First-principles data

According to HSE06, Hf4AuC2S [P-6m2] has a heat of formation of -1.1 eV atom⁻¹.
According to LDA, ordered Hf0.5Ti0.5Se2 [C2/c] (remark: doubtful: it includes the strain energy of another functional's geometry) has a heat of formation of -1.3 eV atom⁻¹.
According to r2SCAN, Sr3Nb2As4 [R-3m] has a heat of formation of -0.8 eV atom⁻¹.
At the r²SCAN+U+rVV10 level, elpasolite Cs2NaMoCl6 shows a heat of formation of -2.0 eV atom⁻¹.
According to r2SCAN, Ti4CoPd [P4/mmm] has a heat of formation of -0.4 eV atom⁻¹.
At the r2SCAN level, RaSrYNbO6 [C2/c] shows a heat of formation of -3.3 eV atom⁻¹.
At the r2SCAN level, CoIrTe6 [R-3] shows a heat of formation of -0.1 eV atom⁻¹.
According to r2SCAN, BaNi2P4 [Immm] has a heat of formation of -0.8 eV atom⁻¹.
At the r²SCAN+D3(BJ)-ATM level, AgTaO3 [R-3c] shows a heat of formation of -2.2 eV atom⁻¹.
Measurements on U3As4 (I-43d) find a formation enthalpy of -720 kJ/mol (298 K). According to HSE06, U3As4 [I-43d] (remark: doubtful: it includes the strain energy of another functional's geometry) has a heat of formation of -1.2 eV atom⁻¹.
At the r2SCAN level, V5N6 [P6_3/mcm] shows a heat of formation of -1.2 eV atom⁻¹.
At the r2SCAN level, Sc2Cu2In [P4/mbm] shows a heat of formation of -0.4 eV atom⁻¹.
At the r2SCAN level, rock-salt ScSe shows a heat of formation of -1.8 eV atom⁻¹.
According to r2SCAN, Na4HoNp3N8 [C2/m] has a heat of formation of -1.1 eV atom⁻¹.
At the r²SCAN+rVV10 level, Fr2TlAs [Amm2] shows a heat of formation of -0.4 eV atom⁻¹.
According to r²SCAN+U, CaTiMo(PO4)3 [R3c] has a heat of formation of -2.8 eV atom⁻¹.